DFT results

1. orthorhombic WO₃ [Pnma]: DFT-HSE06 calculated least direct gap 2.10 eV, calculated band gap with spin-orbit coupling 1.95 eV, calculated least direct gap with spin-orbit coupling 1.96 eV; vs observed: WO3 (P21/c): smallest direct gap 3.5 eV (direct optical gap, photoelectrochemical), band gap 2.75 eV
2. monoclinic Na₂ZrS₃ [C2/m]: DFT-r2SCAN electrons per atom (filled shells, Zr 4d) 2.5, electrons per atom (filled shells, S 3p) 4.9, band centre from the valence band top (filled shells, S 3p) -1.75 eV
3. SrCoAl6 [P4/mmm]: DFT-r2SCAN formation energy -0.24 eV per atom
4. monoclinic GeIrSe [P2₁], F dopant on a Se site (F_Se), 2a (0.34, 0.26, 0.94): r2SCAN with HSE06 band edges zero phonon line (electron capture at charge 0) 0.70 eV, relaxation energy (electron capture at charge 0) 0.31 eV, mean phonon energy (electron capture at charge 0) 20 meV, lower bound on the Huang Rhys factor (electron capture at charge 0) 15.4, classical barrier to nonradiative capture (electron capture at charge 0) 0.12 eV, emission peak if radiative (electron capture at charge 0) 0.38 eV
5. rhombohedral PbZnTe₂ [R3m], (0001)-plane biaxial strain: -2%: HSE06+D3 calculated band gap 1.21 eV
6. rhombohedral Fr₂KV₃F₁₂ [R3̄]: r2SCAN+U other spins edge below the valence band top 3.39 eV, other spins edge above the conduction band bottom 1.22 eV
7. monoclinic LiBa₃TcO₆ [C2/c]: DFT-r2SCAN electron effective mass 4.70 electron masses
8. Ba2AuInTe5 [Cmc21]: r2SCAN+rVV10 states at the Fermi level per eV per atom of its element (Ba 5d) 0.074, states at the Fermi level per eV per atom of its element (Au 5d) 0.17, states at the Fermi level per eV per atom of its element (In 5s) 0.032, states at the Fermi level per eV per atom of its element (In 5p) 0.018, states at the Fermi level per eV per atom of its element (Te 5s) 0.009, states at the Fermi level per eV per atom of its element (Te 5p) 0.22
9. trigonal ordered In₀.₂₅Ga₀.₂₅Al₀.₅Br₂ [P3̄m1]: r2SCAN+rVV10 mean Bader charge (In) 0.79 e, mean Bader charge (Ga) 0.75 e, mean Bader charge (Al) 2.36 e, mean Bader charge (Br) -0.78 e
10. OsSbSe [P21/c], N on Se's site: r2SCAN with HSE06 band edges (remark: further charges may be stable) emission width at 300 K (electron capture at charge 0) 0.32 eV
11. GeTe (112̄0) [R3m] covered by CdZnTe₂ (001) [P4̄m2] [zincblende (100)]: r2SCAN+rVV10 with HSE06 band edges conduction offset (film less substrate) 0.70 eV
12. monoclinic Fe₂Ni₆Au [C2/m]: r2SCAN with spin–orbit coupling orbital moments (spins along b, Au) 0.034 μB